First-principles data

Within r²SCAN+rVV10 with HSE06 band edges, an O atom occupying a Cl lattice site in C21H14BrClN2 (P-1) is found to have a ZPL (h⁺ capture at q = -1) of 2.20 eV, a reorganisation energy λ for hole capture by a centre of charge -1 of 0.18 eV, a mean energy of the phonons coupled to hole capture by a centre of charge -1 of 85 meV, an Eem (radiative h⁺ capture, initial charge -1) of 2.01 eV and an emission bandwidth at 300 K for hole capture by a center of charge -1 of 0.31 eV.
A N atom occupying a Te lattice site in Ga2 In1 Te3 (C2/m) (4i position, fractional coordinates 0.15, 0, 0.05) was studied in r²SCAN+rVV10 with HSE06 band edges, where its zero-phonon line energy E_ZPL for capture of an electron by the defect with charge 0 equals 1.39 eV, its structural relaxation energy after a defect of charge 0 captures an electron equals 0.23 eV, its average vibrational quantum for electron capture by a centre of charge 0 equals 26 meV, its HR factor S, lower limit (e⁻ capture, charge state 0) equals 8.7, its classical electron capture barrier for charge state 0 equals 1.47 eV and its vertical emission energy for radiative electron capture by the 0 state equals 1.16 eV.
Within r²SCAN with HSE06 band edges, N on S's site in NaLuS2 (R-3m) is found to have a zero-phonon line energy E_ZPL for capture of an electron by the defect with charge 0 of 2.51 eV, a structural relaxation energy after a defect of charge 0 captures an electron of 0.67 eV, an average vibrational quantum for electron capture by a centre of charge 0 of 26 meV, a HR factor S, lower limit (e⁻ capture, charge state 0) of 25.5, a classical electron capture barrier for charge state 0 of 1.25 eV and a vertical emission energy for radiative electron capture by the 0 state of 1.84 eV.
Within r²SCAN with HSE06 band edges, a C atom occupying an O lattice site in La6 Mo1 O12 (R-3) (Wyckoff site 18f, x = 0.04, y = 0.18, z = 0.89) is found to have a zero-phonon line energy E_ZPL for capture of an electron by the defect with charge +3 of 2.25 eV, a structural relaxation energy after a defect of charge +3 captures an electron of 1.17 eV, an average vibrational quantum for electron capture by a centre of charge +3 of 79 meV, a HR factor S, lower limit (e⁻ capture, charge state +3) of 14.9 and a vertical emission energy for radiative electron capture by the +3 state of 1.08 eV.